Within r2SCAN+rVV10, Rb2KAuO2 (space group Pnnm) is found to have a mean electron mass of 1.10 electron masses. Mg6 O7 Zn1 (space group #139) was studied in r²SCAN, where its mean electron mass equals 0.45 electron masses. Co1 Na1 O6 Sr3 (space group #167) was studied in r2SCAN+U, where its mean electron mass equals 6.10 electron masses. Within r²SCAN, Ba2LaZn2TaO8 (space group P4/mmm) is found to have a mean electron mass of 0.47 electron masses.